Calculated properties

Q: What does rev-vdW-DF2 give for Pb3I4Br2 (R-3m)?
A: The formation energy is -0.72 eV/atom.

Q: What does LDA give for zinc-blende Si0.5Ge0.5 (F-43m) (under an applied pressure of 1.5 GPa)?
A: The hole mass (harmonic mean over directions) is 0.169 m_e.

Q: What does HSE06 give for H4S3Br2 (C2)?
A: The calculated least direct gap is 3.10 eV.

Q: What does PBEsol give for LiBiSb2 (P4/mmm) (wavelength: 300, thickness: 10)?
A: The least plasma energy over polarisations is 6.99 eV, the width of the clear window above the lowest plasmon is 0.00 eV, the reflectance at 300 nm is 52 %, the plasmonic quality −ε1/ε2 at 300 nm is 1.25, the lightness L* is 97 and the redness a* is 0.00.

Task: estimate the r2SCAN result for C15 Ir2Ca.
Answer: formation energy -0.52 eV/atom

Q: What does r2SCAN give for InBi (indium bismuthide) (P4/nmm)?
A: The density is 8.50 g/cm³, the energy above competing phases is 59 meV/atom, the cohesive energy is 2.37 eV/atom and the states at Fermi level is 0.25 per eV per atom.

Q: What does r2SCAN+rVV10 give for SrRa2I6 (Immm)?
A: The magnetic moment is 0.00 μB/atom.

Q: What does MACE-MPA-0 (machine-learned potential) give for MoNb (Pm-3m) ((1+1) SL)?
A: The shear modulus (Hill average) is 70.81 GPa, the Young's modulus (Hill average) is 194.4 GPa, the Poisson's ratio (Hill average) is 0.373, the longitudinal speed of sound in a polycrystal is 6.130 km/s, the transverse speed of sound in a polycrystal is 2.763 km/s and the elastic Debye temperature is 361.4 K.
Experimentally, Nb0.5Mo0.5 (alloy, bcc, Im-3m) has a Debye temperature of 380 K (calorimetric).